According to DFT-r2SCAN, iron tetrafluoride (P2₁/c, #14) has a magnetic moment of 0.00 μB per formula unit.
According to r2SCAN+rVV10, Sc₄MgS₇ (Cm, #8) has a magnetic moment of 0.00 μB per formula unit.
At the mBEEF level, Fe₂YGeSi (I4mm, #107) (remark: doubtful: it relaxed to a cell whose proportions differ from the given one's by over 8%) shows a net magnetic moment of 5.05 μB/formula unit.
At the DFT-HSE06 level, BiLiS₂ (Fd-3m, #227) shows a magnetic moment of 0.00 μB per formula unit.
At the DFT-r2SCAN level, SnAu₂Sr₂ (P4/mbm, #127) shows a magnetic moment of 0.00 μB/formula unit.
According to r2SCAN+rVV10, Ac₅NaSe₈ (I-4, #82) has a total spin moment per formula unit of 0.00 μB.
At the r2SCAN+U level, FeNaAsO₄ (P1, #1) shows a total spin moment of 0.00 μB/formula unit.
At the r2SCAN+rVV10 level, 2H-MoTe2 (P63/mmc) shows a magnetic moment of 0.00 μB per formula unit.
At the SCAN level, Hf2TiMnAl3 (P6mm) (remark: doubtful; another spin order may be lower) shows a total spin moment per formula unit of 2.07 μB.
According to DFT-r2SCAN, FeSiB (C2/m, #12) has a magnetic moment of 0.00 μB/formula unit.
At the DFT-PBE level, CuAuF7 (Imma) shows a net moment per formula unit of 0.00 μB.
At the DFT-r2SCAN level, VWSn (P4/nmm) shows a magnetic moment of 1.45 μB/formula unit.